Computed values

DFT-r2SCAN gives KMg₄PAs₂ (P4/mmm) an electron effective mass m* of 0.40 m_e.

r2SCAN+U predicts that Fr₂RbCrF₆ (Fm3̄m) has an electron effective mass m* of 4.70 m_e.

r2SCAN+rVV10 predicts that RuOCl₂ (Immm) has an electron effective mass m* of 0.48 m_e.

r2SCAN+U predicts that BiNiB₃O₇ (Aem2) has an electron effective mass m* of 0.73 m_e.

DFT-r2SCAN gives Ba₂Cu₂AlF₁₂ (P1̄) an electron effective mass m* of 37.00 m_e.

DFT-PBEsol predicts that MgLaAlO₄ (Aem2) has an electron effective mass m* of 0.44 m_e.

LMBJ predicts that MgZn₅O₆ (P31m) has an electron effective mass m* of 0.37 m_e.

BLYP+D3 gives Au₂CdZn₃AlGaS₈ (P1) an electron effective mass m* of 0.17 m_e.

r2SCAN+D3(BJ) predicts that lithium hexafluorotantalate (LiTaF₆) (C2/m) (remark: doubtful) has an electron effective mass m* of 7.46 m_e.

DFT-r2SCAN gives NpPtSb (F4̄3m) an electron effective mass m* of 0.07 m_e.

HSE06 with spin-orbit coupling where it matters, over all directions gives K₂Zn₆O₇ (P4₂/mnm) an electron effective mass m* of 0.31 m_e.

DFT-r2SCAN predicts that SrHfP2O8 (P-3m1) has an electron effective mass m* of 0.70 m_e.

r2SCAN+U predicts that Sr₃MnSnO₇ (I4mm) has an electron effective mass m* of 0.43 m_e.

DFT-r2SCAN gives K₃Li(SeO₄)₂ (P3̄m1) an electron effective mass m* of 0.64 m_e.

DFT-r2SCAN gives copper metagermanate (CuGeO₃) (P2₁/c) an electron effective mass m* of 9.40 m_e.

r2SCAN+rVV10 predicts that BSeF (P2₁/m) has an electron effective mass m* of 0.44 m_e.

DFT-r2SCAN gives Pb₂CdS₂Se (C2/m) (remark: doubtful) an electron effective mass m* of 0.20 m_e.

r2SCAN+D3(BJ)-ATM predicts that GaAl3BAs5 (R3m) has an electron effective mass m* of 0.12 m_e.

DFT-r2SCAN predicts that Nb2O2(SO4)3 (Pna21) has an electron effective mass m* of 6.10 m_e.

r2SCAN+rVV10 predicts that Ag₂GaAlSe₄ (I4̄) has an electron effective mass m* of 0.14 m_e.

r2SCAN+rVV10 gives NaTlMgCl₆ (P3̄1c) an electron effective mass m* of 1.40 m_e.

mBEEF predicts that Sn2GeSi5 (Pmm2) has an electron effective mass m* of 0.29 m_e.

DFT-r2SCAN gives Cr4Se3S3 (R3) an electron effective mass m* of 2.20 m_e.

DFT-r2SCAN predicts that C2H7N3O2 (P-1) has an electron effective mass m* of 3.36 m_e.